Simulation summary

CrPdP (space group P-62m)
functional: r²SCAN
shear modulus μ: 55.8 GPa
Young's modulus: 149 GPa
Poisson coefficient: 0.34
crystal density: 7.39 g/cc
bulk modulus B: 151 GPa
elastic anisotropy index Aᵁ: 0.25

ramsdellite titanium(IV) oxide (space group Pnma), at T = 300 K
functional: r²SCAN
phonon frequency below which 50% of the heat is carried for a grain size of 100 nm: 107 cm^-1
phonon frequency below which 90% of the heat is carried for a grain size of 100 nm: 306 cm^-1

rock-salt MgS (space group Fm-3m)
functional: AMSET without the carriers' screening of phonons (r2SCAN's bands fitted to HSE06's, with spin-orbit coupling)
n-type carrier mobility at 900 K computed with AMSET: 12 cm²/(V s)
AMSET-calculated power factor (PF) at 900 K, maximised over electron concentration: 8.7 μW/(cm K²)
AMSET thermopower at n = 10¹⁹ cm⁻³ and T = 900 K: -388 μV K⁻¹
peak dimensionless figure of merit for electron carriers at 900 K with an assumed phonon thermal conductivity κph: 0.51
AMSET electron mobility along the second-best axis at 900 K: 12 cm²/(V s)
polar optical phonon scattering rate of electrons in the pure crystal at 900 K: 380.8 per ps

RbZr2(AsO4)3 (space group R-3c)
functional: r²SCAN
K/μ: 2.60
longitudinal speed of sound: 6.31 km/s
transverse elastic wave velocity vt: 3.18 km/s
average sound velocity: 3.57 km/s
TD: 417 K
minimum lattice thermal conductivity: 1.1 W/(m K)

HgGeI4 (space group C2/m)
functional: r2SCAN+rVV10
me* at 6° from c: 0.36 mₑ
electron effective mass along b: 0.52 mₑ
electron mass in a direction 6° away from the perpendicular to the b–c plane: 0.73 mₑ

CrNiRhIr (space group Pmm2)
functional: r²SCAN
CIELAB lightness L*: 86
a* (CIELAB colour): 0.00
b* value: 2
chroma C*: 2

C6H3N2SBr (space group P-1), oxygen at the nitrogen position, atomic position 2i: 0.31, 0.73, 0.94
functional: HSE
remark: further charges may be stable
donor level (0/1+) above Ev: 1.02 eV
donor level (0/1+) below Ec: 2.23 eV

Sc4SiSe3 (space group P2/c)
functional: r²SCAN
3d-projected local density of states at the Fermi level per eV per scandium atom: 0.68
3p-projected local density of states at the Fermi level per eV per silicon atom: 0.066
4p-projected local density of states at the Fermi level per eV per selenium atom: 0.051

Ce2RuAl (space group P63cm)
functional: r²SCAN
magnetic moment on the ruthenium atom: -0.08 Bohr magnetons

Nb3Mo3SiGe (space group R3)
functional: r2SCAN+rVV10
volume: 15.6 Å3/atom

Ir2Cu3Zn4 (space group C2/m)
functional: r²SCAN
remark: metallic, and in good metals electrons carry most of the heat
K/μ: 3.96
longitudinal speed of sound: 4.42 km/s
transverse elastic wave velocity vt: 1.92 km/s
average sound velocity: 2.17 km/s
TD: 275 K
minimum lattice thermal conductivity: 0.83 W/(m K)

SrBe3O4 (space group P-62c), strontium vacancy, growth conditions giving the lowest defect formation energy
functional: r2SCAN with HSE06 band edges
remark: further charges may be stable
defect formation energy E^f for a mid-gap Fermi level: 1.50 eV

ZnNiAu2O6 (space group C2/c)
functional: r2SCAN+U
magnetic moment on the zinc atom: -0.05 Bohr magnetons
magnetic moment on the nickel atom: 1.39 Bohr magnetons
magnetic moment on the gold atom: -0.12 Bohr magnetons

BaAgIrF6 (space group P312)
functional: r²SCAN
enthalpy of formation: -2.34 eV atom⁻¹

ScAlF6 (space group Fm-3m)
functional: r²SCAN
electron effective mass m*: 13.00 mₑ

KBaMnO4 (space group Pnma)
functional: r2SCAN+U
depth of the other spin channel's band edge below the valence band maximum: 1.26 eV
width of the fully spin-polarized energy window above the CBM: 0.78 eV